Computed values

crystal & symmetry & functional & result \\
\hline
CaCl2·2H2O & Pbcn & r2SCAN+rVV10 & single-crystal elastic constant C44 8.4 GPa; single-crystal elastic constant C55 3.7 GPa; single-crystal elastic constant C66 16.1 GPa \\
BaCa₅Te₆ & C2/m & r2SCAN+rVV10 & single-crystal elastic constant C44 31.8 GPa; single-crystal elastic constant C55 32.3 GPa; single-crystal elastic constant C66 24.9 GPa; single-crystal elastic constant C15 -10.1 GPa; single-crystal elastic constant C25 9.8 GPa; single-crystal elastic constant C35 -0.2 GPa \\
NiMn₃(PO₄)₄ & Pm & r2SCAN+U & single-crystal elastic constant C11 142 GPa; single-crystal elastic constant C12 12.5 GPa; single-crystal elastic constant C13 45.2 GPa; single-crystal elastic constant C22 166 GPa; single-crystal elastic constant C23 4.8 GPa; single-crystal elastic constant C33 168 GPa \\
YCr₂MoO₆ & R3 & r2SCAN+U & single-crystal elastic constant C15 -1.8 GPa \\
YH3 & P-3c1 & r2SCAN & single-crystal elastic constant C11 191 GPa; single-crystal elastic constant C12 54.0 GPa; single-crystal elastic constant C13 19.9 GPa; single-crystal elastic constant C33 174 GPa; single-crystal elastic constant C44 40.3 GPa; single-crystal elastic constant C14 -1.5 GPa \\
CoP4O12 & P-1 & r2SCAN+U & single-crystal elastic constant C11 61.2 GPa; single-crystal elastic constant C12 8.6 GPa; single-crystal elastic constant C13 -3.8 GPa; single-crystal elastic constant C22 30.8 GPa; single-crystal elastic constant C23 -0.2 GPa; single-crystal elastic constant C33 48.5 GPa \\
Sr₂ScAu₄Ga₃ & P4̄m2 & r2SCAN & single-crystal elastic constant C11 112 GPa; single-crystal elastic constant C12 42.6 GPa; single-crystal elastic constant C13 68.1 GPa; single-crystal elastic constant C33 109 GPa; single-crystal elastic constant C44 27.2 GPa; single-crystal elastic constant C66 24.4 GPa \\
In3MoO7 & P21 & r2SCAN+U & single-crystal elastic constant C11 300 GPa; single-crystal elastic constant C12 143 GPa; single-crystal elastic constant C13 116 GPa; single-crystal elastic constant C22 250 GPa; single-crystal elastic constant C23 88.2 GPa; single-crystal elastic constant C33 225 GPa \\